Q: What does r2SCAN with HSE06 band edges give for the point defect La(Ca) in Ca2Se3O8 (P-1, #2) (site 2i at 0.26 0.54 0.65)?
A: The zero phonon line (hole capture at charge -1) is 2.97 eV, the relaxation energy (hole capture at charge -1) is 1.03 eV, the mean phonon energy (hole capture at charge -1) is 57 meV, the classical barrier to nonradiative capture (hole capture at charge -1) is 0.90 eV, the emission peak if radiative (hole capture at charge -1) is 1.93 eV and the emission width at 300 K (hole capture at charge -1) is 0.64 eV.

Task: estimate the r2SCAN with HSE06 band edges result for the point defect Vac(O) in wolframite-type scandium orthotantalate (site 4g at 0.28 0.39 0.06) (remark: further charges may be stable).
Answer: zero phonon line (hole capture at charge +1) 3.66 eV, relaxation energy (hole capture at charge +1) 1.26 eV, mean phonon energy (hole capture at charge +1) 54 meV, lower bound on the Huang Rhys factor (hole capture at charge +1) 23.4, classical barrier to nonradiative capture (hole capture at charge +1) 1.13 eV and emission peak if radiative (hole capture at charge +1) 2.39 eV

Q: What does r2SCAN+rVV10 with HSE06 band edges give for H vacancy in P2N6H10S (P21/c) (site 4e at 0.47 0.23 0.7) (remark: further charges may be stable)?
A: The zero phonon line (electron capture at charge 0) is 4.27 eV, the relaxation energy (electron capture at charge 0) is 1.31 eV, the mean phonon energy (electron capture at charge 0) is 101 meV, the lower bound on the Huang Rhys factor (electron capture at charge 0) is 12.9, the classical barrier to nonradiative capture (electron capture at charge 0) is 1.68 eV and the emission peak if radiative (electron capture at charge 0) is 2.96 eV.

Task: estimate the HSE06 result for the point defect Au(Ta) in B-ditantalum pentoxide (C2/c, #15).
Answer: zero phonon line (electron capture at charge -1) 2.63 eV, relaxation energy (electron capture at charge -1) 1.16 eV, mean phonon energy (electron capture at charge -1) 73 meV, lower bound on the Huang Rhys factor (electron capture at charge -1) 15.8, classical barrier to nonradiative capture (electron capture at charge -1) 0.46 eV and emission peak if radiative (electron capture at charge -1) 1.47 eV

Task: estimate the r2SCAN with HSE06 band edges result for the point defect Vac(Dy) in DyRbO2 (R-3m, #166).
Answer: zero phonon line (electron capture at charge -2) 3.06 eV, relaxation energy (electron capture at charge -2) 1.03 eV, mean phonon energy (electron capture at charge -2) 36 meV, lower bound on the Huang Rhys factor (electron capture at charge -2) 28.5, classical barrier to nonradiative capture (electron capture at charge -2) 0.99 eV and emission peak if radiative (electron capture at charge -2) 2.02 eV

Q: What does DD-RSH-CAM give for the point defect Be(Y) in cubic yttrium sesquioxide (site 8a at 0 0 0)?
A: The zero phonon line (electron capture at charge 0) is 4.49 eV, the relaxation energy (electron capture at charge 0) is 1.45 eV, the mean phonon energy (electron capture at charge 0) is 49 meV, the lower bound on the Huang Rhys factor (electron capture at charge 0) is 29.7, the classical barrier to nonradiative capture (electron capture at charge 0) is 1.60 eV and the emission peak if radiative (electron capture at charge 0) is 3.04 eV.

Task: estimate the r2SCAN with HSE06 band edges result for the point defect Co(Zr) in wurtsalt ZrZnN2.
Answer: zero phonon line (electron capture at charge -1) 1.90 eV, relaxation energy (electron capture at charge -1) 0.51 eV, mean phonon energy (electron capture at charge -1) 63 meV, lower bound on the Huang Rhys factor (electron capture at charge -1) 8.1 and emission peak if radiative (electron capture at charge -1) 1.38 eV

Q: What does r2SCAN with HSE06 band edges give for the point defect Si(P) in Au2BaP4 (Fddd, #70)?
A: The zero phonon line (electron capture at charge 0) is 0.41 eV, the relaxation energy (electron capture at charge 0) is 0.25 eV, the mean phonon energy (electron capture at charge 0) is 26 meV, the lower bound on the Huang Rhys factor (electron capture at charge 0) is 9.5 and the classical barrier to nonradiative capture (electron capture at charge 0) is 0.03 eV.

Q: What does r2SCAN+rVV10 with HSE06 band edges give for the point defect H(i) in cubic caesium potassium antimonide (remark: further charges may be stable)?
A: The zero phonon line (hole capture at charge -1) is 1.19 eV, the relaxation energy (hole capture at charge -1) is 0.62 eV, the mean phonon energy (hole capture at charge -1) is 14 meV, the lower bound on the Huang Rhys factor (hole capture at charge -1) is 44.8, the classical barrier to nonradiative capture (hole capture at charge -1) is 0.13 eV and the emission peak if radiative (hole capture at charge -1) is 0.57 eV.

Task: estimate the r2SCAN with HSE06 band edges result for the point defect Vac(As) in chalcopyrite Ga2AsP (remark: further charges may be stable).
Answer: zero phonon line (electron capture at charge +1) 1.04 eV, relaxation energy (electron capture at charge +1) 0.38 eV, mean phonon energy (electron capture at charge +1) 16 meV, lower bound on the Huang Rhys factor (electron capture at charge +1) 23.8, classical barrier to nonradiative capture (electron capture at charge +1) 0.29 eV and emission peak if radiative (electron capture at charge +1) 0.66 eV

Q: What does r2SCAN with HSE06 band edges give for the point defect N(O) in Sn3In4O12 (P1, #1) (site 1a at 0.57 0.1 0.46) (remark: further charges may be stable)?
A: The zero phonon line (hole capture at charge -1) is 1.64 eV.

Q: What does HSE06 give for interstitial As in alpha-Si3N4 (P31c) (remark: further charges may be stable)?
A: The zero phonon line (hole capture at charge -1) is 3.41 eV, the relaxation energy (hole capture at charge -1) is 1.17 eV, the emission peak if radiative (hole capture at charge -1) is 2.24 eV and the emission width at 300 K (hole capture at charge -1) is 0.71 eV.